Simulation summary

We ran DFT-PBEsol on LaTeSe2O in P4/nmm and found that its unit cell volume is 230.9 Å³, its number of atoms in the cell is 10 and its volume per atom is 23.09 Å³.

When triclinic Li11CuZr4Nb4Te8O48 in P1 is calculated with r²SCANh, the unit cell volume is 835.2 Å³ and the number of formula units Z is 1.

When CdI2-type GeI2 in P-3m1 is calculated with r²SCAN+rVV10, the volume of the conventional unit cell is 106.5 Å³ and the number of formula units Z is 1.

We ran revPBE on InGaAlN3 in Imm2 and found that its unit cell volume (12 atoms) is 127.7 Å³.

We ran DFT-PBEsol on orthorhombic GeTa3C3Sn in Amm2 and found that its unit-cell volume is 265.1 Å³ and its number of formula units Z is 2.

We ran PBE+D3(BJ) on BiSbSTe2 in R3m and found that its cell volume (hexagonal axes, 15 atoms) is 439.6 Å³.

We ran DFT-r2SCAN on monoclinic Na3BaGe3 (sodium barium germanide) in C2/m and found that its volume of the conventional unit cell is 810.0 Å³ and its number of atoms in the cell is 28.

When monoclinic Ca4PrO(BO3)3 in Cm is calculated with r²SCAN+D4, the unit-cell volume is 458.3 Å³ and the number of formula units Z is 2.

When tetragonal HfZr3O8 (hafnium zirconium oxide) in I-42m is calculated with DFT-PBEsol, the volume of the unit cell is 529.1 Å³ and the number of formula units Z is 4.

We ran PET-OMat-S (machine-learned potential) on ZrNb7N8 in P2/m and found that its unit cell volume (Z = 1) is 179.4 Å³.

When tetragonal intermetallic Mg4PdIn in I422 is calculated with DFT-r2SCAN, the unit cell volume is 250.8 Å³ and the number of formula units Z is 2.

When orthorhombic ZnSn2O5 (zinc tin oxide) in Cmcm is calculated with rigid-ion Morse (force field), the unit-cell volume (32 atoms) is 412.1 Å³.

When hexagonal ZrN (zirconium nitride) in P6_3/mmc is calculated with DFT-r2SCAN, the unit cell volume is 48.27 Å³ and the number of atoms in the cell is 4.

We ran DFT-r2SCAN on trigonal SrZn2Sb2 (strontium zinc antimonide) in P-3m1 and found that its conventional cell volume is 136.1 Å³ and its number of formula units Z is 1.

When orthorhombic Fe3Al2Ge4 (iron aluminum germanide) in Cmcm is calculated with DFT-r2SCAN, the unit cell volume is 501.1 Å³ and the number of atoms in the cell is 36.

We ran DFT-HSE06 on BaBe2CdB2O6F2 in P-3 and found that its cell volume is 152.1 Å³ and its number of atoms in the cell is 14.